Simulation summary

| formula | symmetry | case | functional | remark | highest Γ-point phonon frequency [1/cm] |
|---|---|---|---|---|---|
| MoCrO₃ | R3̄ | - | r2SCAN+U | without LO-TO splitting | 670 |
| Hg₃MgS₂Te₂ | R3m | - | vdW-DF2 | without LO-TO splitting | 242 |
| Sc₆TeO₁₂ | R3̄ | - | DFT (r2SCAN) | without LO-TO splitting | 756 |
| pyrite-type CdO₂ | - | -3.6% (110) biaxial strain | DFT (r2SCAN) | without LO-TO splitting | 891 |
| Sn₂Pb₅S₅Se₂ | R3m | - | DFT (PBEsol) | without LO-TO splitting | 232 |
| Co₂MgP₂ | I4/mmm | - | hybrid DFT (HSE06) | without LO-TO splitting | 554 |
| PbZnAg₂S₄ | I4̄ | -1.5% (001) biaxial strain | DFT (LDA) | doubtful: differences from other cells or methods may come from unequal k-meshes, smearings or other settings; without LO-TO splitting | 317 |
| MoTa₅Ti₂ | I4/mmm | - | DFT (PBEsol) | without LO-TO splitting | 235 |